Calculated properties

Crystal & Symmetry & Method & Theoretical E_gap [eV] \\
\hline
spinel-type K2Cd(CN)4 & - & PBE0 & 8.5 \\
TaAlC2 & P4/mmm & HISS+SOC & 0.0 \\